AuTi₂Zn₂ [P4/mbm] by r2SCAN → Zn–Zn nearest-neighbor distance 2.44 Å, distance between the nearest gold and zinc atoms 2.59 Å, distance between the nearest titanium and zinc atoms 2.61 Å
Gd5Sn4 [Pnma] by r2SCAN → Sn–Sn nearest-neighbor distance 2.92 Å, distance between the nearest gadolinium and tin atoms 3.08 Å